Calculated properties

At the DFT (r2SCAN) level, La₆In₂Ge [P6̄2m] shows a net spin moment of 0.5 μB per atom.
At the DFT (r2SCAN) level, MgHfZr₂N₄ [P6₃/mmc] shows a net spin moment of 0.0 μB per atom.